Formula & Space group & Method & Result \\
\hline
orthorhombic NbCrRu & Amm2, #38 & DFT (r2SCAN) & volume of the unit cell (Z = 8) 354.5 Å³ \\
rock salt ZnS & Fm-3m, #225 & PET-OMAD-S (machine-learned potential) & volume of the conventional unit cell 126.4 Å³; number of atoms in the cell 8; volume per atom 15.79 Å³ \\
MnFeNiSi & F-43m & DFT (r2SCAN) & unit cell volume 178.4 Å³; number of atoms in the cell 16 \\
tetragonal Hf2ZrTiS8 & P-42m, #111 & DFT (LDA) & unit cell volume 227.1 Å³; number of formula units Z 1 \\
hexagonal NaNbSeS & P-6m2, #187 & DFT (LDA) & volume of the unit cell (8 atoms) 144.5 Å³ \\
tetragonal ZrSiSe & P4/nmm, #129 & DFT-PBEsol & unit-cell volume 108.4 Å³; number of atoms in the cell 6; volume per atom 18.06 Å³ \\
TiWB2 & Amm2 & PET-MAD-S 1.6 (machine-learned potential) & unit cell volume 82.32 Å³; number of atoms in the cell 8 \\
rhombohedral BiAlO3 & R3c, #161 & optB86b-vdW & unit cell volume (hexagonal axes, 30 atoms) 334.2 Å³ \\
monoclinic VWGe4 & C2/m, #12 & r²SCAN+SOC & volume of the unit cell (Z = 2) 177.2 Å³; volume per atom 14.77 Å³ \\
Fe8N & I4/mmm & DFT (r2SCAN) & unit-cell volume (18 atoms) 202.0 Å³ \\
SnSe9 & C2 & DFT-PBE & unit cell volume 567.8 Å³; number of atoms in the cell 20 \\
orthorhombic BeAg2SnTe4 & Ama2, #40 & DFT-PBEsol & cell volume V 945.8 Å³; number of formula units Z 4; volume per atom 29.55 Å³ \\
wurtzite CoO & P63mc & DFT (r2SCAN) & volume of the unit cell (Z = 2) 46.08 Å³ \\
monoclinic W3Se5S & Cm, #8 & r²SCAN+D3(BJ) & unit-cell volume (Z = 2) 363.2 Å³; volume per atom 20.18 Å³ \\
Hf4GaO8 & F-43m & HSE12 & cell volume V 782.5 Å³; number of atoms in the cell 52 \\
cubic Rb2LiAsF6 & Fm-3m, #225 & DFT-PBEsol & unit cell volume (Z = 4) 583.3 Å³; volume per atom 14.58 Å³ \\